Simulation summary

Task: estimate the MACE-MPA-0 (machine-learned potential) result for La2BiAlO6 (space group P4/mmm, #123).
Answer: unit-cell volume (Z = 1) 142.0 Å³

Q: What does PBEsol give for Mg4SnSiGe2O12 (space group P1, #1)?
A: The unit-cell volume is 220.7 Å³ and the number of formula units Z is 1.

Q: What does r2SCAN give for PbZr3C2Ge2 (space group Cmm2, #35)?
A: The unit cell volume (16 atoms) is 356.0 Å³ and the volume per atom is 22.25 Å³.

Q: What does CHGNet 0.3.0 (machine-learned potential) give for SiGe (space group P21/m)?
A: The volume of the unit cell (8 atoms) is 176.4 Å³.

Q: What does r2SCAN+rVV10 give for V2WMo2O12 (space group P21/c, #14)?
A: The unit cell volume is 1085 Å³, the number of formula units Z is 4 and the volume per atom is 15.96 Å³.

Q: What does r2SCAN give for Ti7WO16 (space group P1, #1)?
A: The unit cell volume is 235.5 Å³ and the number of formula units Z is 1.

Q: What does r2SCAN+rVV10 give for ScSbSe3 (space group Pnma, #62)?
A: The unit cell volume is 533.2 Å³ and the number of formula units Z is 4.

Task: estimate the PBE result for sphalerite zinc(II) selenide.
Answer: cell volume V 189.1 Å³ and number of formula units Z 4

Task: estimate the r2SCAN result for Na2PuS3 (space group C2/m, #12).
Answer: volume of the unit cell 551.3 Å³ and number of formula units Z 4

Q: What does r2SCAN+D4 give for PtSeS (space group P3m1, #156)?
A: The cell volume is 60.30 Å³ and the number of atoms in the cell is 3.

Q: What does PBEsol give for Zn2NbAsO7 (space group C2/m)?
A: The conventional cell volume is 558.9 Å³ and the number of atoms in the cell is 44.

Q: What does r2SCAN give for LaOs2B2 (space group Fddd, #70)?
A: The unit cell volume is 615.2 Å³, the number of formula units Z is 8 and the volume per atom is 15.38 Å³.

Task: estimate the PBEsol result for NbPt4 (space group I4/m).
Answer: volume of the unit cell 153.3 Å³ and number of formula units Z 2

Task: estimate the PBEsol result for CrFeB2 (space group Pmc21).
Answer: volume of the conventional unit cell (Z = 2) 64.53 Å³

Q: What does MACE-MPA-0 (machine-learned potential) give for Ag2Hf2O5 (space group P4/mmm, #123)?
A: The unit cell volume is 134.8 Å³, the number of atoms in the cell is 9 and the volume per atom is 14.98 Å³.

Q: What does r2SCAN+SOC give for HfNbIn (space group I4mm, #107)?
A: The unit-cell volume is 122.3 Å³ and the number of formula units Z is 2.